DFT results

Compound	Symmetry	Functional	Remark	Net moment [μB/formula unit]
MnCo3	Pm-3m, #221	GGA-PBE	-	0.01
Cr6ThO8	Cmmm, #65	HSE	-	0.00
CaMnF6	R-3m, #166	vdW-DF-C09	another spin order may be lower	3.00
CaCN2	R-3m	r²SCAN+rVV10	-	0.00
MnReO5	Pnma	r²SCAN	-	0.00
SmZn5	P6/mmm, #191	BEEF-vdW	other calculations of this phase find no net moment	5.89
barite-type BaBeF4	-	PBE0	-	0.00
FeCoPtNi	Pmmm, #47	BLYP	-	5.71